| Crystal | Space group | Functional | Cv (T = 50 K) [J/(mol K)] | Cv (T = 100 K) [J/(mol K)] | Cv (T = 200 K) [J/(mol K)] | Cv (T = 298 K) [J/(mol K)] | Cv (T = 600 K) [J/(mol K)] | Cv (T = 1000 K) [J/(mol K)] | measured |
|---|---|---|---|---|---|---|---|---|---|
| SrBi<sub>2</sub>SnS<sub>6</sub> | #146 | r2SCAN+rVV10 | 85 | 160 | 218 | 234 | 245 | 248 | - |
| La<sub>3</sub>CuSiS<sub>7</sub> | #173 | r2SCAN | 72 | 162 | 241 | 269 | 290 | 296 | - |
| CaLuO(BO<sub>3</sub>) | #62 | r2SCAN | 18.9 | 52.5 | 97.3 | 121.8 | 154.0 | 165.9 | - |
| Ba2Ca(BO3)2 | R-3m | r2SCAN | 45 | 101 | 160 | 191 | 240 | 260 | - |
| ZnInAlS<sub>4</sub> | #82 | r2SCAN | 40.6 | 84.0 | 134.4 | 153.3 | 168.7 | 172.2 | - |
| Al<sub>4</sub>Cr<sub>2</sub>O<sub>9</sub> | #165 | r2SCAN+U | 6 | 46 | 165 | 244 | 333 | 358 | - |
| monoclinic double perovskite Sr<sub>2</sub>CaMoO<sub>6</sub> | - | r2SCAN | 39 | 95 | 166 | 201 | 235 | 244 | - |
| Sr<sub>2</sub>(SO<sub>3</sub>)(SO<sub>4</sub>) | #8 | r2SCAN | 47 | 103 | 158 | 191 | 241 | 261 | - |
| Sc(NH3)Br3 | P-1 | r2SCAN+rVV10 | 55.2 | 93.6 | 122.4 | 135.2 | 155.2 | 169.6 | - |
| LaCuSb<sub>2</sub> | #129 | r2SCAN+rVV10 | 47.6 | 80.0 | 94.0 | 97.2 | 99.2 | 99.6 | - |
| Cr2As | P4/nmm | r2SCAN | 18.6 | 46.8 | 65.7 | 70.5 | 73.8 | 74.4 | - |
| AgCuHgSnTe<sub>4</sub> | #82 | r2SCAN+rVV10 | 104.8 | 161.6 | 188.0 | 194.4 | 198.4 | 199.2 | - |
| half-Heusler TiPtSn | - | r2SCAN | 20.1 | 46.5 | 65.4 | 70.2 | 73.8 | 74.4 | - |
| Sr<sub>4</sub>GeTe<sub>5</sub> | #79 | r2SCAN+rVV10 | 140 | 210 | 239 | 244 | 248 | 249 | - |
| MnNbVO<sub>6</sub> | #8 | r2SCAN+U | 25.2 | 72.9 | 135.0 | 168.3 | 205.2 | 216.9 | - |
| C<sub>8</sub>H<sub>16</sub>Au<sub>2</sub>N<sub>8</sub>Zn | #12 | r2SCAN+rVV10 | 112 | 196 | 312 | 392 | 556 | 679 | - |
| FeS | #67 | r2SCAN+rVV10 | 9.6 | 23.2 | 39.0 | 44.4 | 48.4 | 49.4 | FeS (pyrrhotite): heat capacity 50.24 J/(mol K) (294.91 K, iron-rich pyrrhotite) |
| Ca<sub>3</sub>Al<sub>2</sub>As<sub>4</sub> | #15 | r2SCAN | 60.3 | 133.2 | 190.8 | 207.9 | 220.5 | 223.2 | - |
| CrNbSe<sub>4</sub>S | #11 | r2SCAN+rVV10 | 42.7 | 100.8 | 147.7 | 161.7 | 171.5 | 173.6 | - |
| AgMg<sub>2</sub>InSe<sub>4</sub> | #121 | r2SCAN+rVV10 | 74.4 | 130.4 | 175.2 | 187.2 | 196.8 | 198.4 | - |
| melilite-type Ca<sub>2</sub>BeSi<sub>2</sub>O<sub>7</sub> | - | r2SCAN | 20 | 70 | 146 | 196 | 262 | 284 | - |
| La<sub>2</sub>W<sub>3</sub>O<sub>12</sub> | #15 | r2SCAN | 75 | 162 | 264 | 318 | 388 | 410 | - |
| Ba<sub>2</sub>NiUO<sub>6</sub> | #225 | r2SCAN+U | 51 | 114 | 182 | 211 | 238 | 245 | - |
| cubic ErCu₄Ag | #216 | r2SCAN | 51.6 | 106.2 | 136.2 | 143.4 | 148.2 | 148.8 | - |